1. AcPtAl2Ge in I4mm, #107: r2SCAN meta-GGA energy above the convex hull 0.0 meV per atom, crystal binding energy relative to isolated atoms 5.04 eV per atom, Fermi-level density of states 0.26 per eV per atom, unrenormalised electronic heat capacity coefficient 3.05 mJ/(mol K²), mass per unit volume 8.68 g/cm³, formation enthalpy with spin-orbit coupling -0.983 eV per atom
2. YZr2Fe in Immm: r2SCAN meta-GGA energy above the convex hull 165 meV per atom, crystal binding energy relative to isolated atoms 4.95 eV per atom, Fermi-level density of states 0.76 per eV per atom, unrenormalised electronic heat capacity coefficient 7.12 mJ/(mol K²), mass per unit volume 6.23 g/cm³